compound & space group & method & result \\
\hline
rhombohedral Sc$_{2}$Ga$_{2}$Te & R$\bar{3}$m & r²SCAN & density of states at the Fermi level with spin-orbit coupling 0.16 per eV per atom \\
Hf2NiAl3 & P63/mmc & r²SCAN & density of states at the Fermi level with spin-orbit coupling 0.69 per eV per atom; E$_{coh}$ (SOC) 5.15 eV atom⁻¹ \\
tetragonal TiNb$_{5}$Sn$_{2}$ & P$\bar{4}$m2 & r²SCAN & density of states at the Fermi level with spin-orbit coupling 1.31 per eV per atom \\
Ta2PtSe4S2 & C2/m & r2SCAN+rVV10 & density of states at the Fermi level with spin-orbit coupling 0.13 per eV per atom \\